First-principles data

[r²SCAN] hexagonal Tb3WO6(BO3) [P6_3, no. 173]: low-frequency dielectric constant = 14.8
[PBEsol+U] triclinic copper vanadium oxide (CuV3O8) [P-1, no. 2]: low-frequency dielectric constant = 18.1
[r²SCAN and r²SCAN+rVV10] AuSO4 [Pbca]: low-frequency dielectric constant = 5.9
[PBEsol] Ca2Al3InO8 [Pm]: low-frequency dielectric constant = 12.2
[PBEsol] monoclinic CsRbLi2BrCl3 [Cm, no. 8]: low-frequency dielectric constant = 7.1
[r²SCAN+U and HSE06] tetragonal calcium manganese fluoride (Ca2MnF6) [P4_2/mnm, no. 136]: low-frequency dielectric constant = 6.7
[PBEsol] monoclinic zinc tantalum oxide (ZnTa2O6) [C2, no. 5]: low-frequency dielectric constant = 15.0 [lab value: ZnTa2O6 (Pbcn): static permittivity 38 (ceramic, at microwave frequency)]
[r²SCAN and HSE06] CaNbSi2O7 [C2]: low-frequency dielectric constant = 10.7
[r²SCAN+U and HSE06] rhombohedral yttrium bismuth iron oxide (YBiFe2O6) [R3, no. 146]: low-frequency dielectric constant = 31.4
[r²SCAN] rhombohedral BaHf(BO3)2 [R-3, no. 148]: low-frequency dielectric constant = 12.8
[r²SCAN] triclinic LiCdBO3 [P-1, no. 2]: low-frequency dielectric constant = 7.5
[r²SCAN+U and HSE06] monoclinic cesium potassium manganese fluoride (Cs2KMn3F12) [C2/c, no. 15]: low-frequency dielectric constant = 6.9
[r²SCAN] tetragonal Li2ZnGeS4 [I-42m, no. 121], on the lattice of Li2ZnGeSe4: low-frequency dielectric constant = 9.3
[r²SCAN] rhombohedral rubidium lithium bismuth bromide (RbLi2BiBr6) [R-3, no. 148]: low-frequency dielectric constant = 9.4
[r²SCAN] orthorhombic Ag3PSe4 [Pmn2_1, no. 31]: low-frequency dielectric constant = 11.3
[r²SCAN] KNiIO6 [P312]: low-frequency dielectric constant = 7.8
[r²SCAN] tetragonal strontium calcium magnesium fluoride (SrCaMg2F8) [I-4, no. 82]: low-frequency dielectric constant = 12.8
[PBEsol+U] Ca2RuO4 [Pbca]: low-frequency dielectric constant = 14.9
[PBEsol] BaCaMgTe3 [Cmcm], -1.5% biaxial strain in the (100) plane: low-frequency dielectric constant = 13.2
[PBEsol+D3(BJ)] cubic Rb2SCl6 [Fm-3m, no. 225], -0.5% uniaxial strain along [111]: low-frequency dielectric constant = 8.1
[r²SCAN] CsKPdCl4 [Pmmm], -1.5% biaxial strain in the (001) plane: low-frequency dielectric constant = 4.6
[r²SCAN] LiAuF4 [C2/c]: low-frequency dielectric constant = 4.7
[r²SCAN] LaP3O9 [C2221]: low-frequency dielectric constant = 7.2
[r²SCAN] rhombohedral rubidium lutetium chloride (Rb3LuCl6) [R-3, no. 148]: low-frequency dielectric constant = 5.8